Calculated properties

Compound  Space group  Case  Functional  Remark  Highest optical phonon frequency at Γ [cm-1]
MgMoN2  P6_3/mmc, #194  +2% [0001] uniaxial strain  PBEsol  without LO-TO splitting  766